Calculated properties

| Formula | Space group | Method | Result |
|---|---|---|---|
| allabogdanite (Fe2P) | Pnma | r2SCAN | minimum iron–phosphorus bond distance d_min 2.16 Å |
| Cr1 O3 V1 | R-3 | r2SCAN+U | minimum vanadium–oxygen bond distance d_min 1.97 Å; minimum chromium–oxygen bond distance d_min 1.98 Å |
| Ru1 Si1 Sm1 | P4/nmm | r2SCAN | minimum ruthenium–silicon bond distance d_min 2.43 Å; minimum samarium–ruthenium bond distance d_min 3.01 Å |
| Ca1 In6 Sn1 | P4/mmm | r2SCAN | minimum indium–tin bond distance d_min 3.27 Å; shortest In–In bond length 3.31 Å; minimum calcium–indium bond distance d_min 3.35 Å |
| ZnNi2O4 | I41/amd | r2SCAN+U | minimum nickel–oxygen bond distance d_min 1.89 Å; minimum zinc–oxygen bond distance d_min 1.95 Å |
| Mn4 Sn1 Ti5 | P4/mmm | r2SCAN | minimum titanium–manganese bond distance d_min 2.63 Å; minimum titanium–tin bond distance d_min 2.91 Å |
| Ge1 Ni1 Pt2 | I4/mcm | r2SCAN | minimum platinum–germanium bond distance d_min 2.54 Å; minimum platinum–nickel bond distance d_min 2.69 Å |
| Cu1 Ni7 Rh2 | P-1 | r2SCAN | shortest Ni–Ni bond length 2.49 Å; minimum nickel–rhodium bond distance d_min 2.50 Å; minimum nickel–copper bond distance d_min 2.51 Å |
| Ag1 Au1 C4 F12 O12 S4 | C2/c | r2SCAN+rVV10 | minimum carbon–fluorine bond distance d_min 1.32 Å; minimum sulfur–oxygen bond distance d_min 1.43 Å; minimum gold–oxygen bond distance d_min 2.00 Å; minimum silver–oxygen bond distance d_min 2.40 Å |
| ordered Sr0.5Ca0.5 | P4/nmm | r2SCAN | shortest Ca–Ca bond length 3.88 Å; minimum strontium–calcium bond distance d_min 4.10 Å |
| Br6 In1 Ni1 Rb1 | P312 | r2SCAN+U+rVV10 | minimum nickel–bromine bond distance d_min 2.57 Å; minimum indium–bromine bond distance d_min 2.68 Å; minimum rubidium–bromine bond distance d_min 3.37 Å |
| C8H11Cl2CuN2 | P-1 | r2SCAN+rVV10 | minimum nitrogen–hydrogen bond distance d_min 1.02 Å; minimum hydrogen–carbon bond distance d_min 1.08 Å; minimum nitrogen–carbon bond distance d_min 1.33 Å; minimum copper–carbon bond distance d_min 2.01 Å; minimum copper–chlorine bond distance d_min 2.25 Å; minimum hydrogen–chlorine bond distance d_min 2.27 Å |
| Co2 Mn1 | C2/m | r2SCAN | shortest Co–Co bond length 2.43 Å; minimum manganese–cobalt bond distance d_min 2.50 Å |
| Co1 Er1 Ga5 | P4/mmm | r2SCAN | minimum cobalt–gallium bond distance d_min 2.44 Å; minimum erbium–gallium bond distance d_min 2.94 Å |
| C13H12Cl2N4OS | P-1 | r2SCAN+rVV10 | minimum carbon–sulfur bond distance d_min 1.73 Å |
| Zn4O(AsO4)2 | P21/c | r2SCAN | minimum arsenic–oxygen bond distance d_min 1.68 Å; minimum zinc–oxygen bond distance d_min 1.93 Å |
| In1 Zn5 | C2/m | r2SCAN | shortest Zn–Zn bond length 2.56 Å; shortest In–In bond length 2.72 Å |
| Au1 Ca4 In3 | P4/mmm | r2SCAN | minimum calcium–gold bond distance d_min 3.15 Å; minimum calcium–indium bond distance d_min 3.30 Å |
| Cu1 Pd1 Pt1 Sb1 | F-43m | r2SCAN | minimum palladium–copper bond distance d_min 2.74 Å; minimum palladium–antimony bond distance d_min 2.74 Å; minimum platinum–copper bond distance d_min 2.74 Å |
| LaYGa6 | P4/mmm | r2SCAN | shortest Ga–Ga bond length 3.02 Å; minimum yttrium–gallium bond distance d_min 3.02 Å; minimum lanthanum–gallium bond distance d_min 3.08 Å |
| Ag1 Cu4 | Pmmn | r2SCAN | shortest Cu–Cu bond length 2.48 Å; minimum copper–silver bond distance d_min 2.68 Å |
| Ba2 In1 Pd4 Sb3 | P-4m2 | r2SCAN | minimum palladium–antimony bond distance d_min 2.72 Å; minimum palladium–indium bond distance d_min 2.74 Å; minimum barium–palladium bond distance d_min 3.55 Å |
| Cd1 F4 Tl2 | I4/mmm | r2SCAN | minimum cadmium–fluorine bond distance d_min 2.20 Å; minimum thallium–fluorine bond distance d_min 2.59 Å |
| Au1 Fr1 Te3 Th1 | Cmcm | r2SCAN+rVV10 | minimum gold–tellurium bond distance d_min 2.77 Å; minimum thorium–tellurium bond distance d_min 3.11 Å; minimum francium–tellurium bond distance d_min 3.85 Å |